Simulation summary

Calculations on YPd2Al [P63/mmc] with r²SCAN yield a phonon-limited resistivity at 300 K along the most conductive direction (r2SCAN, with any spin-orbit correction) of 14.23 μΩ-cm.
Calculations on NiPdP [P-62m] with r²SCAN yield a shear modulus μ of 27.6 GPa, a modulus of elasticity of 78.8 GPa, a Poisson ratio of 0.43, a density of 8.70 g/cm^3, a bulk modulus B of 187 GPa and a universal anisotropy index (5G_V/GR + KV/KR − 6) of 1.5.
With r2SCAN with spin–orbit coupling, we obtain for CuSe2Cl [P21/c] (remark: The undoped crystal's own electrons and holes change the coefficient by 10 μV/K or more up to 10¹⁸ per cm³ at 600 K and up to 10¹⁹ at 900 K, and the second set's often at heavier doping and lower temperature too. Those values, of which some even have their sign reversed, hang on the gap, and on giving electrons and holes the same relaxation time. r2SCAN usually makes a gap too narrow) a S (undoped, highest-σ direction, 600 K) of -285 uV/K, a S (undoped, highest-σ direction, 900 K) of -250 uV/K, a Seebeck coefficient S of the undoped material at 900 K along the axis of second-highest conductivity of -278 uV/K and an intrinsic S at T = 600 K along the principal axis with the smallest σ of -222 uV/K.
Calculations on Ta3NbGa2C2 [P3m1] with r²SCAN yield a real part of the dielectric function at 633 nm of 6.2 and an imaginary part of the relative permittivity at 633 nm of 16.
Calculations on Rb3Zn2MnF9 [P-3m1] with r2SCAN+U yield a conduction-band effective mass of 0.48 m₀.
With HSE06, we obtain for a H interstitial adjacent to a La dopant on a Hf site in zircon-type hafnium orthosilicate a metastable (1−/0) charge transition level above the VBM of 6.40 eV, a metastable (1−/0) charge transition level below the CBM of 0.84 eV, a metastable (2−/1−) charge transition level above the VBM of 3.66 eV and a metastable (2−/1−) charge transition level below the CBM of 3.58 eV.
With PET-OMAD-S (machine-learned potential), we obtain for Mg2Sc2Pt3 [R-3m] a VRH shear modulus G of 42.28 GPa, a VRH Young's modulus of 111.5 GPa, an elastic constant C11 of 171.3 GPa, an elastic constant C12 of 86.78 GPa, an elastic constant C13 of 65.42 GPa and an elastic constant C33 of 149.2 GPa.
With r²SCAN, we obtain for La9B3C6I5 [Pmmn] a mean atomic volume of 24 A^3/atom.
With r²SCAN, we obtain for NbCoNiRh [Pmmm] a d(log moment)/d(log volume) of 2.07 and a bulk modulus B of 235 GPa.
Calculations on ErBi2O4Br [P4/mmm] (T = 300 K) with r²SCAN yield a median mean free path of heat carriers of 34 nm, a median phonon group velocity (heat-carrying modes) of 2.1 km s⁻¹ and a median τ of heat-carrying phonons of 16 ps.
Calculations on SnGeS4 [I-4] (1 + 1 superlattice) with r²SCAN yield a hole effective mass (harmonic mean over directions) of 0.670 m₀, a VRH shear modulus G of 11.61 GPa, a VRH Young's modulus of 29.03 GPa, a Poisson's ratio from the Hill-averaged bulk and shear moduli of 0.251, an aggregate compressional wave velocity VP of 3.225 km s⁻¹ and a transverse acoustic velocity vT in polycrystalline form of 1.861 km s⁻¹.
Calculations on V2Au3Sb4 [P63/mmc] with r²SCAN yield a net μ_spin (SOC) of 0.13 μB per formula unit.
Calculations on CdSnSiO5 [C2/c] (-2.4% [001] uniaxial strain) with r2SCAN+SOC yield a computed bandgap energy of 3.2 eV.
With r²SCAN, we obtain for HgSnN2 [I-42d] (fixed CdSnN2 cell) a wavenumber of the lowest-lying optical phonon at the Brillouin zone centre (negative if imaginary) of 53.48 1/cm.
With r²SCAN, we obtain for Mg11Ir4In9 [Cmmm] a density of states at the Fermi energy of 0.32 per eV per atom.
Calculations on YBrClI [P-1] with r²SCAN yield a ΔHf of -2.2 eV/atom.